r2SCAN+rVV10 gives ZnBe₂Br₆ [Pmm2, no. 25] a unit cell volume of 227.9 Å³ and a number of atoms in the cell of 9. r2SCAN+rVV10 predicts that BaHfF6 [P21212] has a unit cell volume of 213.1 Å³ and a number of atoms in the cell of 16. PET-OMAD-S (machine-learned potential) predicts that B₅PBi₂Sb₂ [I4̄m2, no. 119] has a unit cell volume (Z = 2) of 345.0 Å³ and a volume per atom of 17.25 Å³. r2SCAN+rVV10 gives ScFe₂P [Fm3̄m, no. 225] a unit cell volume (Z = 4) of 183.7 Å³. PET-MAD-S 1.6+D3(BJ) (machine-learned potential) gives CdBe₆S₇ [R3m, no. 160] a unit cell volume (hexagonal axes, Z = 3) of 650.5 Å³. DFT-r2SCAN predicts that Y₂PSe [R3̄m, no. 166] has a unit cell volume (hexagonal axes, Z = 3) of 281.4 Å³ and a volume per atom of 23.45 Å³. DFT-r2SCAN predicts that Ti₄SiCN [Cmc2₁, no. 36] has a unit cell volume (Z = 4) of 346.3 Å³ and a volume per atom of 12.37 Å³. DFT-r2SCAN gives Re₄Os₄Ge₃Si₁₀ [C2/c, no. 15] a unit cell volume (84 atoms) of 1190 Å³. DFT-r2SCAN gives Ga₄Al₃NP₆ [R3m, no. 160] a unit cell volume (hexagonal axes, Z = 3) of 793.2 Å³. MACE-MPA-0 (machine-learned potential) predicts that SnSi₂O₆ [C2, no. 5] has a unit cell volume of 268.1 Å³, a number of formula units Z of 2 and a volume per atom of 14.90 Å³. DFT-PBEsol predicts that W2B [I4/mcm] has a unit cell volume (12 atoms) of 145.6 Å³. PBE+D3(BJ) gives Mo₂S₃Te [P3m1, no. 156] a unit cell volume of 112.3 Å³ and a number of formula units Z of 1. DFT-r2SCAN gives PtTaS₂ [P6₃/mmc, no. 194] a unit cell volume (Z = 2) of 139.0 Å³. LDA+U predicts that half-Heusler ErNiBi [F4̄3m, no. 216] has a unit cell volume (Z = 4) of 249.4 Å³ and a volume per atom of 20.78 Å³. r2SCAN+U gives Mn(ClO₄)₂ [R3̄, no. 148] a unit cell volume (hexagonal axes) of 466.6 Å³ and a number of formula units Z of 3. DFT-PBEsol predicts that CrIn2S4 [Imma] has a unit cell volume of 590.4 Å³ and a number of formula units Z of 4. DFT-r2SCAN gives ScNi₁₄Si [P4/mmm, no. 123] a unit cell volume (16 atoms) of 175.4 Å³ and a volume per atom of 10.96 Å³. DFT-r2SCAN predicts that potassium trichloride (KCl₃) [R3̄m, no. 166] has a unit cell volume (hexagonal axes) of 326.8 Å³, a number of formula units Z of 3 and a volume per atom of 27.23 Å³. r2SCAN+D3(BJ) predicts that MgAl₂Se₄ [R3̄m, no. 166] has a unit cell volume (hexagonal axes) of 500.5 Å³ and a number of atoms in the cell of 21. DFT-r2SCAN gives Sn₂Zn₂SeTe₃ [I4/mmm, no. 139] a unit cell volume of 427.7 Å³ and a number of formula units Z of 2. r2SCAN+D3(BJ)-ATM predicts that CsRbZnSe [F4̄3m, no. 216] has a unit cell volume of 582.3 Å³ and a number of atoms in the cell of 16. MACE-MPA-0+D3(BJ) (machine-learned potential) predicts that AgGaP2Se6 [C2] has a unit cell volume (Z = 2) of 469.7 Å³ and a volume per atom of 23.48 Å³. DFT-HSE06 predicts that KLiHgTe2 [I-4m2] has a unit cell volume of 314.6 Å³, a number of formula units Z of 2 and a volume per atom of 31.46 Å³. DFT (LDA) predicts that TiNbGa2 [Pmmm] has a unit cell volume (4 atoms) of 60.59 Å³. DFT-r2SCAN gives ReZn₅Al [Immm, no. 71] a unit cell volume (Z = 2) of 213.2 Å³. PW91 gives AgSe [C2/c] (remark: doubtful: it relaxed to a cell whose proportions differ from the given one's by over 8%) a unit cell volume of 188.3 Å³, a number of formula units Z of 4 and a volume per atom of 23.54 Å³. MACE-MPA-0+D3(BJ) (machine-learned potential) predicts that ZrV₂O₆H₂ [P3̄m1, no. 164] (remark: doubtful: it relaxed to a cell whose proportions differ from the given one's by over 8%) has a unit cell volume of 187.5 Å³ and a number of formula units Z of 1. DFT-PBEsol gives VRe₂ [Fd3̄m, no. 227] a unit cell volume (Z = 8) of 367.9 Å³ and a volume per atom of 15.33 Å³. r2SCAN+rVV10 gives NaGeI₃ [R3c, no. 161] a unit cell volume (hexagonal axes, Z = 6) of 1089 Å³. SCAN+rVV10 predicts that 1T-PtS2 [P-3m1] has a unit cell volume of 56.68 Å³ and a number of atoms in the cell of 3. DFT-PBEsol predicts that MgPt₃O₆ [Cmmm, no. 65] has a unit cell volume of 222.1 Å³ and a number of formula units Z of 2. DFT-r2SCAN predicts that CaCuSi₂ [P2₁/m, no. 11] has a unit cell volume of 141.0 Å³ and a number of formula units Z of 2.